Simulation summary

Within DFT-HSE06, Cl₆CoKMo (#5) is found to have a sizes of the largest moments within atomic spheres (Co) of 2.68 μB and a sizes of the largest moments within atomic spheres (Mo) of 2.12 μB.

Cl₅KMnZn (#15) was studied in DFT-HSE06, where its sizes of the largest moments within atomic spheres (Mn) equals 4.43 μB.

Within DFT-HSE06, F₈Ni₂SrZn (#65) is found to have a sizes of the largest moments within atomic spheres (Ni) of 1.76 μB.

Within DFT-HSE06, Ge₂MnO₈Pa (#119) is found to have a sizes of the largest moments within atomic spheres (Mn) of 3.60 μB.

Within DFT-HSE06, CoO₆Ra₂Re (#225) is found to have a sizes of the largest moments within atomic spheres (Co) of 2.67 μB and a sizes of the largest moments within atomic spheres (Re) of 0.43 μB.

Within DFT-HSE06, Cl₆Cs₂CuYb (#225) is found to have a sizes of the largest moments within atomic spheres (Yb) of 0.97 μB.

Within DFT-HSE06, CsI₄KMn (#11) is found to have a sizes of the largest moments within atomic spheres (Mn) of 4.49 μB.

CdF₆LiPd (#102) was studied in DFT-HSE06, where its sizes of the largest moments within atomic spheres (Pd) equals 0.62 μB.